First-principles data

We ran r²SCAN+rVV10 on In2VTe4 (P-3m1, no. 164) and found that its Neel temperature is 49 K, its mean field temperature is 149 K, its Curie Weiss temperature is 149 K and its magnon bandwidth is 42 meV.

When DyCoGe (Pnma, no. 62) is calculated with r2SCAN, the elastic constant (C11) is 184 GPa, the elastic constant (C12) is 41.2 GPa, the elastic constant (C13) is 60.9 GPa, the elastic constant (C22) is 206 GPa, the elastic constant (C23) is 69.0 GPa and the elastic constant (C33) is 129 GPa.